First-principles data

Au$_{3}$PtSr$_{4}$ [No. 25] / r2SCAN / average Sr Bader charge 1.36 e / average Pt Bader charge -1.55 e / average Au Bader charge -1.30 e
tetragonal KN3 [I4/mcm], holes / HSE06 + SOC / S (900 K, doping 1e+18 cm⁻³) 772 μV K⁻¹ / S (900 K, doping 1e+19 cm⁻³) 574 μV K⁻¹ / S (900 K, doping 1e+20 cm⁻³) 377 μV K⁻¹ / S (900 K, doping 1e+21 cm⁻³) 190 μV K⁻¹
GaAg$_{2}$BO$_{4}$ [No. 82], Si-on-B substitution (Si$_{B}$), in equilibrium with the host's decomposition products / r2SCAN with HSE06 band edges (remark: further charges may be stable) / E$_{form}$ at the VBM (q = +1) -0.94 eV / E$_{form}$ at the VBM (q = 0) 1.10 eV
ScIrPtGa [Pmmm] / r2SCAN / unscreened Drude plasma frequency ħω_p 5.67 eV / minimum unscreened plasma energy over polarizations 4.25 eV / lowest plasmon energy 14.55 eV / fraction of incident sunlight absorbed by an opaque specimen 43 % / visible transmittance T$_{vis}$ at a film thickness of 10 nm 27 % / width of the energy range where the principal components of Re ε differ in sign 0.00 eV